Bi2O2(SO4) in C2/c | DFT-r2SCAN | vibrational entropy (50 K): 26.1 J/(mol K) | vibrational entropy (100 K): 72.9 J/(mol K) | vibrational entropy (200 K): 151.2 J/(mol K) | vibrational entropy (298 K): 211.5 J/(mol K) | vibrational entropy (600 K): 341.1 J/(mol K) | vibrational entropy (1000 K): 448.2 J/(mol K)
KIn3Cr2O14H6 in R-3m, rhombohedral | DFT-r2SCAN | vibrational entropy (50 K): 47 J/(mol K) | vibrational entropy (100 K): 143 J/(mol K) | vibrational entropy (200 K): 328 J/(mol K) | vibrational entropy (298 K): 478 J/(mol K) | vibrational entropy (600 K): 816 J/(mol K) | vibrational entropy (1000 K): 1100 J/(mol K)
C16H12FeN6S4 in P21/c | r2SCAN+rVV10 | vibrational entropy (50 K): 78 J/(mol K) | vibrational entropy (100 K): 195 J/(mol K) | vibrational entropy (200 K): 386 J/(mol K) | vibrational entropy (298 K): 546 J/(mol K) | vibrational entropy (600 K): 928 J/(mol K) | vibrational entropy (1000 K): 1299 J/(mol K)
neodymium boride NdB4 in P4/mbm, tetragonal | DFT-r2SCAN | vibrational entropy (50 K): 3.5 J/(mol K) | vibrational entropy (100 K): 14.0 J/(mol K) | vibrational entropy (200 K): 37.5 J/(mol K) | vibrational entropy (298 K): 62.0 J/(mol K) | vibrational entropy (600 K): 126.0 J/(mol K) | vibrational entropy (1000 K): 183.0 J/(mol K)
CdCu2SiTe2Se2 in Fmm2, orthorhombic | r2SCAN+rVV10 | vibrational entropy (50 K): 52.0 J/(mol K) | vibrational entropy (100 K): 126.4 J/(mol K) | vibrational entropy (200 K): 236.8 J/(mol K) | vibrational entropy (298 K): 309.6 J/(mol K) | vibrational entropy (600 K): 444.8 J/(mol K) | vibrational entropy (1000 K): 545.6 J/(mol K)
L12 Co3V | DFT-r2SCAN | vibrational entropy (50 K): 4.4 J/(mol K) | vibrational entropy (100 K): 25.6 J/(mol K) | vibrational entropy (200 K): 73.6 J/(mol K) | vibrational entropy (298 K): 108.4 J/(mol K) | vibrational entropy (600 K): 175.2 J/(mol K) | vibrational entropy (1000 K): 225.6 J/(mol K)
GaCrV2O6 in R3 | r2SCAN+U | vibrational entropy (50 K): 4 J/(mol K) | vibrational entropy (100 K): 26 J/(mol K) | vibrational entropy (200 K): 92 J/(mol K) | vibrational entropy (298 K): 157 J/(mol K) | vibrational entropy (600 K): 305 J/(mol K) | vibrational entropy (1000 K): 426 J/(mol K)
SiTeS in P21/c, monoclinic | r2SCAN+rVV10 | vibrational entropy (50 K): 17.1 J/(mol K) | vibrational entropy (100 K): 39.3 J/(mol K) | vibrational entropy (200 K): 72.6 J/(mol K) | vibrational entropy (298 K): 96.9 J/(mol K) | vibrational entropy (600 K): 145.2 J/(mol K) | vibrational entropy (1000 K): 182.7 J/(mol K)
bismuth indium sulfide Bi3InS6 in Cmc21, orthorhombic | r2SCAN+rVV10 | vibrational entropy (50 K): 70 J/(mol K) | vibrational entropy (100 K): 158 J/(mol K) | vibrational entropy (200 K): 293 J/(mol K) | vibrational entropy (298 K): 384 J/(mol K) | vibrational entropy (600 K): 553 J/(mol K) | vibrational entropy (1000 K): 679 J/(mol K)
Li4GeO4 in Cmcm, orthorhombic | DFT-r2SCAN | vibrational entropy (50 K): 3.6 J/(mol K) | vibrational entropy (100 K): 19.8 J/(mol K) | vibrational entropy (200 K): 72.0 J/(mol K) | vibrational entropy (298 K): 126.0 J/(mol K) | vibrational entropy (600 K): 254.7 J/(mol K) | vibrational entropy (1000 K): 361.8 J/(mol K)
Al2Mg3Si3O12 in Ia-3d, cubic | DFT-r2SCAN | vibrational entropy (50 K): 8 J/(mol K) | vibrational entropy (100 K): 44 J/(mol K) | vibrational entropy (200 K): 156 J/(mol K) | vibrational entropy (298 K): 268 J/(mol K) | vibrational entropy (600 K): 540 J/(mol K) | vibrational entropy (1000 K): 774 J/(mol K); vs lab value: standard entropy = 260.76 J/(mol K) (pyrope, 298 K)
Ca2Cr2O7 in P-1 | r2SCAN+U | vibrational entropy (50 K): 13 J/(mol K) | vibrational entropy (100 K): 53 J/(mol K) | vibrational entropy (200 K): 143 J/(mol K) | vibrational entropy (298 K): 218 J/(mol K) | vibrational entropy (600 K): 380 J/(mol K) | vibrational entropy (1000 K): 513 J/(mol K)
Cd2SeS in I-42d, tetragonal | r2SCAN+rVV10 | vibrational entropy (50 K): 30.4 J/(mol K) | vibrational entropy (100 K): 67.6 J/(mol K) | vibrational entropy (200 K): 122.4 J/(mol K) | vibrational entropy (298 K): 158.8 J/(mol K) | vibrational entropy (600 K): 226.4 J/(mol K) | vibrational entropy (1000 K): 277.2 J/(mol K)
yttrium copper fluoride YCuF6 in R-3, rhombohedral | DFT-r2SCAN | vibrational entropy (50 K): 17.6 J/(mol K) | vibrational entropy (100 K): 57.6 J/(mol K) | vibrational entropy (200 K): 135.2 J/(mol K) | vibrational entropy (298 K): 197.6 J/(mol K) | vibrational entropy (600 K): 324.0 J/(mol K) | vibrational entropy (1000 K): 423.2 J/(mol K)
Se2F in P1 | r2SCAN+rVV10 | vibrational entropy (50 K): 20.4 J/(mol K) | vibrational entropy (100 K): 45.9 J/(mol K) | vibrational entropy (200 K): 84.3 J/(mol K) | vibrational entropy (298 K): 110.7 J/(mol K) | vibrational entropy (600 K): 160.8 J/(mol K) | vibrational entropy (1000 K): 198.3 J/(mol K)
Li2VO6P in Pna21, orthorhombic | DFT-r2SCAN | vibrational entropy (50 K): 6 J/(mol K) | vibrational entropy (100 K): 30 J/(mol K) | vibrational entropy (200 K): 95 J/(mol K) | vibrational entropy (298 K): 155 J/(mol K) | vibrational entropy (600 K): 292 J/(mol K) | vibrational entropy (1000 K): 409 J/(mol K)
BaSrAg2Se2F2 in P4mm | DFT-r2SCAN | vibrational entropy (50 K): 52.8 J/(mol K) | vibrational entropy (100 K): 133.6 J/(mol K) | vibrational entropy (200 K): 248.0 J/(mol K) | vibrational entropy (298 K): 323.2 J/(mol K) | vibrational entropy (600 K): 459.2 J/(mol K) | vibrational entropy (1000 K): 560.0 J/(mol K)
Y4CaSi3O13 in P63, hexagonal | DFT-r2SCAN | vibrational entropy (50 K): 21 J/(mol K) | vibrational entropy (100 K): 90 J/(mol K) | vibrational entropy (200 K): 244 J/(mol K) | vibrational entropy (298 K): 376 J/(mol K) | vibrational entropy (600 K): 674 J/(mol K) | vibrational entropy (1000 K): 924 J/(mol K)
strontium lead oxide Sr2PbO4 in Pbam, orthorhombic | DFT-r2SCAN | vibrational entropy (50 K): 14.0 J/(mol K) | vibrational entropy (100 K): 49.7 J/(mol K) | vibrational entropy (200 K): 119.7 J/(mol K) | vibrational entropy (298 K): 175.7 J/(mol K) | vibrational entropy (600 K): 287.7 J/(mol K) | vibrational entropy (1000 K): 374.5 J/(mol K)
iron zirconium fluoride FeZr3F15 in R-3c, rhombohedral | r2SCAN+U | vibrational entropy (50 K): 21 J/(mol K) | vibrational entropy (100 K): 91 J/(mol K) | vibrational entropy (200 K): 262 J/(mol K) | vibrational entropy (298 K): 405 J/(mol K) | vibrational entropy (600 K): 703 J/(mol K) | vibrational entropy (1000 K): 939 J/(mol K)
LaUO2Cl2 in P4mm | r2SCAN+U | vibrational entropy (50 K): 18.6 J/(mol K) | vibrational entropy (100 K): 59.4 J/(mol K) | vibrational entropy (200 K): 130.2 J/(mol K) | vibrational entropy (298 K): 181.2 J/(mol K) | vibrational entropy (600 K): 279.6 J/(mol K) | vibrational entropy (1000 K): 354.6 J/(mol K)
thallium erbium telluride TlErTe2 in R-3m, rhombohedral | r2SCAN+rVV10 | vibrational entropy (50 K): 46.8 J/(mol K) | vibrational entropy (100 K): 100.4 J/(mol K) | vibrational entropy (200 K): 164.8 J/(mol K) | vibrational entropy (298 K): 203.6 J/(mol K) | vibrational entropy (600 K): 272.8 J/(mol K) | vibrational entropy (1000 K): 323.6 J/(mol K)
BaB2S4 in P21/c | DFT-r2SCAN | vibrational entropy (50 K): 18.2 J/(mol K) | vibrational entropy (100 K): 50.4 J/(mol K) | vibrational entropy (200 K): 110.6 J/(mol K) | vibrational entropy (298 K): 159.6 J/(mol K) | vibrational entropy (600 K): 265.3 J/(mol K) | vibrational entropy (1000 K): 350.0 J/(mol K)
Sn2Zn2As3N in C2, monoclinic | DFT-r2SCAN | vibrational entropy (50 K): 31.2 J/(mol K) | vibrational entropy (100 K): 91.2 J/(mol K) | vibrational entropy (200 K): 190.4 J/(mol K) | vibrational entropy (298 K): 260.0 J/(mol K) | vibrational entropy (600 K): 392.0 J/(mol K) | vibrational entropy (1000 K): 492.8 J/(mol K)